[DFT-PBEsol] ordered SrAuAs0.75P0.25 (Imm2): volume of the unit cell = 597.3 Å³, number of atoms in the cell = 24, volume per atom = 24.89 Å³
[BLYP] Ag1 Ba1 Ga3 (I4mm): volume of the unit cell = 258.5 Å³, number of formula units Z = 2
[DFT-PBEsol] Mo3 Ta3 W2 (Immm): volume of the unit cell (Z = 2) = 258.4 Å³
[DFT-r2SCAN] Ba2 Bi1 Hf1 O6 (Fm-3m): volume of the unit cell = 627.6 Å³, number of formula units Z = 4